{"compound": "LiMnBO3", "space_group": "P-1", "method": "r2SCAN+U", "volume of the unit cell [Å³]": 122.3, "number of formula units Z": 2, "volume per atom [Å³]": 10.19}
{"compound": "K3Li2PdF9", "space_group": "P-3m1", "method": "r²SCAN", "volume of the unit cell (15 atoms) [Å³]": 201.6}
{"compound": "Ti2IrO6", "space_group": "P42/mnm", "method": "r2SCANh", "volume of the unit cell (18 atoms) [Å³]": 188.5, "volume per atom [Å³]": 10.47}
{"compound": "NiCo2AsTe2", "space_group": "Cmcm", "method": "r²SCAN", "volume of the unit cell [Å³]": 460.6, "number of atoms in the cell": 24}